Rb₂VSe₃ (space group #69)
functional: r2SCAN+rVV10
unit cell volume: 1762 Å³
number of atoms in the cell: 48

PdPtAgGa (space group #139)
functional: r2SCAN+D3(BJ)+SOC
unit cell volume: 239.9 Å³
number of formula units Z: 4
volume per atom: 15.00 Å³

Ti₂Cr₂C₃ (space group #12)
functional: PBEsol
unit cell volume: 142.4 Å³
number of atoms in the cell: 14

FrBrCl (space group #12)
functional: r²SCAN
unit cell volume: 527.9 Å³
number of formula units Z: 4

Li₂HgI₄ (space group #115)
functional: HSE06
unit cell volume: 290.2 Å³
number of atoms in the cell: 7

BaPdNiZn (space group R3m)
functional: r2SCAN+rVV10
unit cell volume (hexagonal axes): 262.6 Å³
number of formula units Z: 3

CuPN₂ (space group #122)
functional: r2SCAN+rVV10
unit cell volume (16 atoms): 151.7 Å³
volume per atom: 9.480 Å³

Ca₂YS₃ (space group #164)
functional: r2SCAN+rVV10
unit cell volume (Z = 1): 131.8 Å³
volume per atom: 21.97 Å³

Y₅OSe₄ (space group #87)
functional: MACE-MPA-0 (machine-learned potential)
unit cell volume (20 atoms): 443.9 Å³

Tl3VSe4 (space group I-43m)
functional: TM
unit cell volume: 455.4 Å³
number of formula units Z: 2

LaRhSiP (space group #129)
functional: HSE06
unit cell volume: 157.9 Å³
number of formula units Z: 2
volume per atom: 19.73 Å³

CuPt-ordered InP₀.₅As₀.₅
functional: PET-OMAD-S+D3(BJ) (machine-learned potential)
unit cell volume (hexagonal axes, 12 atoms): 311.9 Å³

CdZn₂HgSTe₃ (space group #38)
functional: r²SCAN
unit cell volume: 468.8 Å³
number of formula units Z: 2

Ru2PdGa3 (space group Cmmm)
functional: r²SCAN
unit cell volume: 164.5 Å³
number of atoms in the cell: 12

Sr₂TiNbO₆ (space group #123)
functional: PBE
unit cell volume: 128.6 Å³
number of formula units Z: 1

AuCu₂AsTe₄ (space group #111)
functional: PW91
unit cell volume (8 atoms): 232.5 Å³

MoSCl (space group #216)
functional: HSE06+D3
unit cell volume (48 atoms): 867.4 Å³

β-barium metaphosphate
functional: r²SCAN
unit cell volume (Z = 4): 506.2 Å³

CTe₃S (space group #8)
functional: rev-vdW-DF2
unit cell volume (20 atoms): 482.1 Å³

MgIrSi (space group #62)
functional: r²SCAN
unit cell volume (12 atoms): 184.3 Å³

Ge₂Al₂S₅ (space group #164)
functional: LDA
unit cell volume (Z = 1): 162.2 Å³
volume per atom: 18.03 Å³

rocksalt indium antimonide (space group #225)
functional: HSE06
unit cell volume (Z = 4): 223.7 Å³

SrLaPd₄Ge₄ (space group #123)
functional: r²SCAN
unit cell volume: 196.7 Å³
number of formula units Z: 1
volume per atom: 19.67 Å³

In₅AlN₆ (space group #25)
functional: MACE-MPA-0 (machine-learned potential)
unit cell volume: 180.9 Å³
number of atoms in the cell: 12
volume per atom: 15.07 Å³

Hg₂OTe (space group #8)
functional: MACE-MPA-0 (machine-learned potential)
unit cell volume (16 atoms): 413.0 Å³

Ga2VPO8 (space group P-4)
functional: SG4
unit cell volume (Z = 1): 207.0 Å³

LaYTi₂O₆ (space group #123)
functional: PBE
unit cell volume: 120.5 Å³
number of formula units Z: 1

BiF3 (space group Pnma)
functional: r²SCAN
unit cell volume (16 atoms): 222.4 Å³

CaAg2GeS4 (space group I222)
functional: SevenNet-0 (machine-learned potential)
unit cell volume (Z = 2): 356.1 Å³
volume per atom: 22.25 Å³

In3AlSb4 (space group Pm)
functional: PBEsol
unit cell volume: 264.1 Å³
number of formula units Z: 1

B19 MoIr (space group #51)
functional: optB86b-vdW
unit cell volume (4 atoms): 59.22 Å³

lead dioxide (PbO₂) (space group #58)
functional: SevenNet-l3i5 (machine-learned potential)
unit cell volume (Z = 2): 87.99 Å³